Calculated properties

With r2SCAN, we obtain for Hf6O (P-31c) a cell volume of 271.9 Å³ and a number of formula units Z of 2. With SevenNet-l3i5 (machine-learned potential), we obtain for Cu2InAlO4 (P312) a unit-cell volume of 290.8 Å³ and a number of formula units Z of 3. With r²SCAN+rVV10, we obtain for ScAsSe (P4/nmm) a unit cell volume (6 atoms) of 116.3 Å³ and a volume per atom of 19.38 Å³. With r2SCAN, we obtain for GeTe3 (P3m1) a volume of the conventional unit cell (Z = 3) of 372.4 Å³. With r2SCAN, we obtain for LaZnSi (P-6m2) a volume of the conventional unit cell of 67.86 Å³ and a number of atoms in the cell of 3. Calculations on LaFeGe3 (I4mm) with r2SCAN yield a unit cell volume of 192.3 Å³ and a number of formula units Z of 2. Calculations on TlCoTc2O8 (C2/m) with r²SCAN+U yield a conventional cell volume of 406.6 Å³ and a number of formula units Z of 2. With HSE06+D3(BJ), we obtain for TaS2 (R-3m) a unit cell volume (hexagonal axes, 9 atoms) of 165.9 Å³. Calculations on LuScCu2O2Se2 (P4mm) with LDA+U yield a conventional cell volume of 115.3 Å³ and a number of atoms in the cell of 8. Calculations on Sr4CuO5 (C2/m) with r2SCAN yield a cell volume V of 350.2 Å³, a number of formula units Z of 2 and a volume per atom of 17.51 Å³. With LDA, we obtain for Li2AuGa (F-43m) a cell volume (Z = 4) of 225.0 Å³. Calculations on La2PdCuSb4 (P-4m2) with PBEsol yield a cell volume V of 195.2 Å³ and a number of atoms in the cell of 8. With vdW-DF-cx, we obtain for CaAgBi2 (P4/nmm) a volume of the conventional unit cell of 210.0 Å³ and a number of formula units Z of 2. Calculations on MnZnS2 (Cm) with PBE yield a unit cell volume (8 atoms) of 164.7 Å³. Calculations on Ca3YCu4O8 (I4/mmm) with r2SCAN yield a unit-cell volume (Z = 2) of 375.4 Å³. With PBEsol, we obtain for Ta2NbW2V4 (C2/m) a cell volume (18 atoms) of 272.3 Å³. Calculations on Mg3LuTe4 (Cmmm) with PBEsol yield a unit cell volume of 424.8 Å³, a number of atoms in the cell of 16 and a volume per atom of 26.55 Å³. Calculations on SrMgZn2Ga (Imm2) with r²SCAN+SOC yield a unit-cell volume (10 atoms) of 218.7 Å³. Calculations on B2 NiAl (Pm-3m) with PET-OMAD-S (machine-learned potential) yield a unit-cell volume (Z = 1) of 23.47 Å³. With PBEsol, we obtain for CdZn3O4 (P3m1) a volume of the conventional unit cell of 101.9 Å³ and a number of formula units Z of 1. With r2SCAN, we obtain for InGaAs2 (Cmmm) a cell volume of 337.4 Å³ and a number of formula units Z of 4. Calculations on TlAg2PS4 (I-42m) with PET-OMat-S (machine-learned potential) yield a volume of the unit cell (16 atoms) of 375.6 Å³. Calculations on InGaAl6As8 (Imm2) with GFN1-xTB (tight binding) yield a unit cell volume of 705.6 Å³ and a number of atoms in the cell of 32. With r²SCAN+rVV10, we obtain for FeCoPBr (Pmm2) a unit cell volume of 68.82 Å³, a number of formula units Z of 1 and a volume per atom of 17.21 Å³.